Simulation summary

Calculations on HfZr4N6 (space group Cmcm) with r2SCAN yield an absorptive part ε2 of the interband dielectric function averaged from 800 to 2500 nm of 15. With r2SCAN, we obtain for MgZr2Ag (space group P4mm) an absorptive part ε2 of the interband dielectric function averaged from 800 to 2500 nm of 35. Calculations on Sc3Ir5B2 (space group P4/mbm) with r2SCAN yield an absorptive part ε2 of the interband dielectric function averaged from 800 to 2500 nm of 26. With r2SCAN, we obtain for Mg2Ir3Ge2 (space group R-3m) an absorptive part ε2 of the interband dielectric function averaged from 800 to 2500 nm of 20. Calculations on ZrNbIn2 (space group P4/mmm) with r2SCAN yield an absorptive part ε2 of the interband dielectric function averaged from 800 to 2500 nm of 33. With r2SCAN, we obtain for Cu2SBr2 (space group C2/m) an absorptive part ε2 of the interband dielectric function averaged from 800 to 2500 nm of 9.1. Calculations on Sc2RuGa3 (space group P63/mmc) with r2SCAN yield an absorptive part ε2 of the interband dielectric function averaged from 800 to 2500 nm of 31. Calculations on Y4MgZn3 (space group Pmmm) with r2SCAN yield an absorptive part ε2 of the interband dielectric function averaged from 800 to 2500 nm of 17.